| compound | volume of the unit cell, measured |
|---|---|
| SiC (6H, P63mc, Z = 6) | 123.6 Å³, or 10.30 Å³ per atom |